DFT results

compound, symmetry, case, theory, remark, result, experimental value
La2Sc2O4SeS, Amm2, -, GGA-PBEsol, doubtful: the cell and its end members may not have kept one structure, excess enthalpy over a mechanical mixture of Cmcm LaScO2Se and Cmcm LaScO2S 2.839 meV/atom, -
La6 S3 Sb1 Se2, #12, -, r2SCAN+rVV10, -, N(EF) with SOC 0.46 per eV per atom, -
V3Si (100) grown on TiNb3O6 (11-20), -, -, r2SCAN+rVV10, -, d_min (film–substrate) 1.92 Å; interface dipole potential step ΔV -0.93 eV, -
B6 P1, #166, -, r²SCAN, -, hole effective mass mh* in the (001) plane 1.1 m_e; effective mass of holes in the c direction 0.42 m_e, -
Au1 Cs1 P2 S7, #15, -, r2SCAN+rVV10, -, hole effective mass at 9° from the c axis 3.0 m_e; hole eff. mass (9° from bc-plane normal) 12 m_e; hole eff. mass (b direction) 16 m_e, -
Ge5 Si2 Sn1, #38, "As on the Si site, 1 of 8 replaced", HSE, doubtful, substitution energy E_sub 0.47 eV, -
Fr2TlCuBr6, Fm-3m, -, r2SCAN+rVV10, -, zz component of the Fr electric-field-gradient tensor in its principal axis system 0.00 ×10²¹ V/m²; zz component of the Tl electric-field-gradient tensor in its principal axis system 0.00 ×10²¹ V/m²; zz component of the Cu electric-field-gradient tensor in its principal axis system 0.00 ×10²¹ V/m²; zz component of the Br electric-field-gradient tensor in its principal axis system 37.7 ×10²¹ V/m²; asymmetry parameter η of the Br EFG tensor 0.00; size of the Br NMR quadrupolar coupling CQ 281 MHz, -
Cu2 Sb1 Te1, #187, -, r2SCAN+SOC, -, formation enthalpy 0.05 eV atom⁻¹, -
O8 Si1 Sn6(100) slab, #216, "top layer 2 O, then Sn, from the bulk band edges", HSE, -, surface electron affinity 3.34 eV, -
BiScS2, C2/c, (511) surface, r2SCAN+rVV10, -, surface energy γ 0.58 J m⁻², -
Cu2AlGaS2Se2, C2, -, WC, -, average volume per atom 20.2 Å³/atom, -
"InF3 (10-11) grown on ZnP2 (001), fit 2", -, -, r2SCAN+rVV10, -, work of interfacial separation 0.951 J m⁻²; d_min (film–substrate) 1.94 Å; interface dipole potential step ΔV 2.73 eV, -
ThAs2, Pnma, holes, r2SCAN with spin–orbit coupling, "The undoped crystal's own electrons and holes change the coefficient by 10 μV/K or more up to 10²⁰ per cm³ at 300 K, up to 10²⁰ at 600 K and up to 10²⁰ at 900 K, and the second set's often at heavier doping and lower temperature too. Those values hang on the overlap, and on giving electrons and holes the same relaxation time. r2SCAN can close a real gap. HSE06 gives these bands no gap", "Seebeck coefficient (1e+18 cm⁻³ doping, 600 K) 27 μV/K; Seebeck coefficient (1e+19 cm⁻³ doping, 600 K) 30 μV/K; Seebeck coefficient (1e+20 cm⁻³ doping, 600 K) 58 μV/K; Seebeck coefficient (1e+21 cm⁻³ doping, 600 K) 51 μV/K", -
GaP–AlP heterointerface grown on GaP(110), -, -, HSE06 with spin–orbit coupling, -, Ec(second layer) - Ec(first layer) -0.609 eV; Ev(first layer) - Ev(second layer) 0.584 eV; theoretical energy gap of the first layer 2.218 eV; theoretical energy gap of the second layer 2.193 eV, the interface of AlP with GaP (zincblende): valence band offset 0.55 eV (GaP's edge is the higher)
O6 Pb1 Ra1 S1, #149, -, HISS+SOC, -, average volume per atom 14.7 Å³/atom, -
Au2InAlS2Se2, C2, -, HSE, -, average volume per atom 25.5 Å³/atom, -
Cu1 Ge2 Ni1 Y1, #119, -, r²SCAN, -, bulk modulus 121 GPa, -
Al1 B2, #191, +1% axial strain in the [0001] direction, r²SCAN, -, lowest zone-center optical phonon frequency (negative if imaginary) 291.4 cm-1, -
Cu1 Ga2 La1 Rh1, #129, -, r²SCAN, -, La 5d partial density of states at the Fermi level per eV per La atom 0.98; La 4f partial density of states at the Fermi level per eV per La atom 0.11; Rh 4d partial density of states at the Fermi level per eV per Rh atom 0.62; Cu 3d partial density of states at the Fermi level per eV per Cu atom 0.15; Ga 4s partial density of states at the Fermi level per eV per Ga atom 0.064; Ga 4p partial density of states at the Fermi level per eV per Ga atom 0.74, -
Gd3 In1, #221, -, r²SCAN, -, average volume per atom 29.2 Å³/atom, -
Ag1 Al1 Ca4, #123, -, r²SCAN, -, R at λ = 450 nm 42 %; R at λ = 550 nm 69 %; R at λ = 633 nm 72 %; R at λ = 650 nm 73 %, -
Ag2 Pd9 Y1, #123, -, r²SCAN, -, mean Bader charge on yttrium atoms 1.74 e; mean Bader charge on palladium atoms -0.23 e; mean Bader charge on silver atoms 0.17 e, -
Cd3 S2 Se4 Zn3, #156, -, PET-OMat-S (machine-learned potential), -, "lowest zone-center optical phonon frequency (negative if imaginary) 26.38 cm-1; lattice thermal conductivity at 300 K, averaged over x, y and z 4.425 W/m-K; κL (⊥ c, 300 K) 4.405 W/m-K; lattice thermal conductivity parallel to c (300 K) 4.463 W/m-K; isotropic average of the lattice thermal conductivity tensor at 300 K in the absence of isotopic disorder 4.514 W/m-K", -
C13H9N5O2, P-1, -, r2SCAN+rVV10, -, stiffness matrix element C11 22.4 GPa; stiffness matrix element C12 8.3 GPa; stiffness matrix element C13 14.5 GPa; stiffness matrix element C22 19.6 GPa; stiffness matrix element C23 2.6 GPa; stiffness matrix element C33 61.3 GPa, -
CoIr5, Cmmm, (131) surface, r²SCAN, -, surface energy γ 2.43 J m⁻², -
Y2CuSn6, Cmmm, -, "the Boltzmann equation for a metal (r2SCAN, scaled by Ziman's formula, with PBEsol's spin-orbit correction)", -, "phonon-limited resistivity at 77 K from the Ziman formula (r2SCAN, including any spin-orbit correction) 4.08 μΩ·cm", -
O27 Y16, #146, spin-paired calculation, r²SCAN, -, theoretical Eg (direct) 4.41 eV, -
Y4SnGeSe2, P2/m, -, AM05, -, average DOS within approximately ±0.2 eV of the Fermi level 0.271 states/eV per atom, -
Al2 Fe1 Ir2 Mn1 V2, #115, -, r²SCAN, -, "Ir 5d orbital occupancy per atom 8.0; iridium 5d band centre (filled states only, Fermi level at zero) -4.12 eV; Al 3p orbital occupancy per atom 2.5; aluminum 3p band centre (filled states only, Fermi level at zero) -4.18 eV", -
Ga1 Ni6 Ti1, #123, -, r²SCAN, -, magnetic moment per atom 0.07 μB/atom, -
Ag2 Zn1, #164, -, r²SCAN, -, "ħω_p 9.19 eV; rms band velocity at the Fermi level 13.9 ×10⁵ m/s; ρλ 8.27 ×10⁻¹⁶ Ω m²; ħω_p,min 8.74 eV; maximum plasma frequency 9.41 eV; ρ × λ (best axis) 8.07 ×10⁻¹⁶ Ω m²", -
C2 Tb1 W1, #62, -, r²SCAN, -, L* value 74; color coordinate a* 1; colour coordinate b* 3; C* 3, -